Calculations on Zr5Ga3 (space group P6_3/mcm) with r2SCAN yield a bulk modulus of 113 GPa.

With DD-RSH-CAM with spin-orbit coupling, we obtain for MgIn2S4 (space group P4122) a calculated energy band gap of 2.52 eV.

Calculations on ordered ZrSb0.5P0.5 (space group P6_3/mmc) with PBEsol + SOC yield a Drude plasma energy of 2.3 eV, a Fermi-surface rms of the electron group velocity of 0.41 ×10⁶ m/s, a logarithmic average phonon frequency ω_log of 19 meV, a coupling-weighted RMS phonon energy of 25 meV, an electron-phonon coupling constant λ times mean square phonon energy of 82 meV² and a λ-weighted median phonon energy of 21 meV.

With r2SCAN, we obtain for the (11-20) surface plane of gallium(III) iodate (Ga(IO3)3) (space group P6_3) (top layer a half-occupied layer of Ga, then O, from the bulk band edges) a CBM depth below vacuum of 4.15 eV.

With PBEsol, we obtain for the (100) surface of Ba3GeO (space group Pnma) (3.8 Å film) an E_vac − E_VBM of 2.25 eV.

Calculations on YZrCu (space group Cmcm) with r2SCAN yield a modulus of rigidity (G) of 40.0 GPa, a tensile modulus of 103 GPa, a lateral contraction ratio ν of 0.28, a ρ_calc of 6.19 g/cm3, a bulk modulus under hydrostatic loading of 79.3 GPa and a universal anisotropy of 0.05.

With HSE06 + SOC, we obtain for GaP0.5Sb0.5/AlP0.8125Sb0.1875 on AlP0.8125Sb0.1875(110) a calculated bandgap of GaP0.5Sb0.5 of 0.834 eV.

Calculations on PaHSeCl (space group R3m) with r2SCAN+rVV10 yield a plasma energy of 0.68 eV, a root mean square (RMS) electron velocity on the Fermi surface of 0.93 ×10⁵ m/s, a product of resistivity and mean free path of 132 ×10⁻¹⁶ Ω m², a lowest plasma frequency ωp of 0.33 eV, a maximum Drude plasma frequency of 0.79 eV and a resistivity scaling figure of merit ρλ for the best axis of 109 ×10⁻¹⁶ Ω m².

With r2SCAN+rVV10, we obtain for RnF4 (space group P21/c) a formation energy per atom of -1.08 eV/atom.

Calculations on the (11-20) surface of Co2PdNi (space group P-6m2) (7.7 Å film) with PBEsol yield a mean nearest-neighbour distance of 2.394 Å, a slab thickness d between the centres of the outermost atoms of 6.915 Å and a shortest nearest-neighbor distance of 2.322 Å.

Calculations on C8H12Cl6CuN4S2 (space group P-1) with r2SCAN+rVV10 yield a hull distance of 183 meV per atom, a crystal binding energy relative to isolated atoms of 4.14 eV/atom and a ρ_calc of 1.91 g/cm3.

Calculations on LaY5Rh6 (space group Immm) with r2SCAN yield a wavelength of the dip in reflectivity of 510 nm and a dip reflectivity R_dip of 36 %.

With r2SCAN, we obtain for Mn4Pd5Cu (space group Pmmm) a 44 component of the elastic stiffness tensor in Voigt notation of 99.1 GPa, a 55 component of the elastic stiffness tensor in Voigt notation of 57.6 GPa and a 66 component of the elastic stiffness tensor in Voigt notation of 101 GPa.

Calculations on Sr2HgO2I2 (space group C2/m) with r2SCAN+rVV10 yield an average Bader volume per Sr atom of 18.9 Å3, an average Bader volume per Hg atom of 23.2 Å3, an average Bader volume per O atom of 15.8 Å3 and an average Bader volume per I atom of 44.0 Å3.

Calculations on La3B4 (space group Immm) with r2SCAN yield a PDOS(EF) of lanthanum 5d orbitals per eV per atom of La of 0.83, a PDOS(EF) of lanthanum 4f orbitals per eV per atom of La of 0.10 and a PDOS(EF) of boron 2p orbitals per eV per atom of B of 0.16.

Calculations on an AgAlTe2(110) (I-42d)/GaSb(110) (F-43m) heterostructure with r2SCAN+rVV10 (remark: not checked against measurements) yield a band offset VBM(AgAlTe2) − VBM(GaSb) of -0.71 eV and a band offset CBM(AgAlTe2) − CBM(GaSb) of 0.57 eV.

With r2SCAN+U shifted to the HSE06 gap, we obtain for MnAlW2O8 (space group Pc) a calculated excess of the optical onset over the energy gap of 0.11 eV, a direct absorption onset at α = 10 μm⁻¹ of 2.09 eV, an α_direct at λ = 589 nm of 10 per μm and an ideal solar cell efficiency η (thickness L = 0.5 μm, direct absorption) of 28.5 %.

Calculations on ScRh3Si7 (space group R-3c) with r2SCAN yield a L* of 76, a colour parameter a* of 0.00, a color parameter b* of 0.00 and a chroma (C*ab) of 0.00.

Calculations on TaNi3Se4 (space group P-43m) with r2SCAN yield a net magnetic moment μ of 0.38 μB per atom.

With r2SCAN+rVV10, we obtain for Fr2PSe5 (space group P-1) a hull distance of 1 meV per atom, a ρ_calc of 5.06 g/cm3 and a formation enthalpy with spin-orbit coupling of -0.751 eV/atom.

With HSE06, we obtain for Mg2TaAlB8 (space group P6/mmm) a calculated energy band gap of 0.00 eV.

With r2SCAN, we obtain for Au3SnP7 (space group P2_1/m) (300 K) a lattice heat conductivity of 1.6 W/(m·K), an isotopically pure lattice thermal conductivity of 1.6 W/(m·K), a lattice thermal conductivity κL for 100 nm grains of 1.0 W/(m·K), a lattice thermal diffusivity αL of 0.83 mm²/s, a ρc_v of 1.87 MJ/(m³ K) and a Cv-weighted anharmonic phonon linewidth as % of frequency of 2.2.

Calculations on N on O's site in Nd2Ti2O5S2 (space group I4/mmm) (site 8g at 0 0.5 0.1) with DD-RSH-CAM (remark: further charges may be stable; 4f levels left out) yield a (+/-) charge transition level above the VBM of 0.15 eV and a (+/-) charge transition level below the CBM of 2.60 eV.

With r2SCAN, we obtain for FeV2Se4 (space group Cm) a ⟨ωph⟩ of 167 cm-1, an equivalent Debye temperature for the first phonon frequency moment of 321 K, a largest gap in the vibrational density of states (VDOS) of 0 cm-1, a ZPVE of 31.1 meV per atom and a specific heat at constant volume at 298 K of 0.347 J/g·K.

With r2SCAN+rVV10, we obtain for PbGeBr4 (space group C2/m) a d_min(Pb–any atom) of 3.012 Å.

Calculations on CdClI (space group P21/m) with HSE06+D3 yield a calculated smallest direct gap of 3.530 eV and a hole effective mass mh* harmonically averaged over directions of 0.731 mₑ.

Calculations on TmMoO4F (space group P2_1/c) with r2SCAN yield a bulk modulus of 100 GPa.

Calculations on Ba4Bi3O10 (space group I4/mmm) with r2SCAN yield a DOS(EF) of 0.15 per eV per atom.

Calculations on Na2Ti4O9 (space group C2/m) with r2SCAN yield a formation energy per atom of -3.06 eV/atom.

With r2SCAN+rVV10, we obtain for La2Zr2O5Te2 (space group I4/mmm) a bulk modulus of 63 GPa.

With r2SCAN+U, we obtain for Fe4As5O13 (space group P-1) a 44 component of the elastic stiffness tensor in Voigt notation of 34.5 GPa, a 55 component of the elastic stiffness tensor in Voigt notation of 27.7 GPa, a 66 component of the elastic stiffness tensor in Voigt notation of 33.6 GPa, a 14 component of the elastic stiffness tensor in Voigt notation of -7.9 GPa, a 15 component of the elastic stiffness tensor in Voigt notation of -5.0 GPa and a 16 component of the elastic stiffness tensor in Voigt notation of 10.1 GPa.

Calculations on the YSb/AlGaN2(0001) metal-semiconductor junction with r2SCAN with HSE06 band edges (remark: this method failed its lab check) yield an n-type Schottky barrier height of 1.37 eV and a p-type Schottky barrier height of 2.82 eV.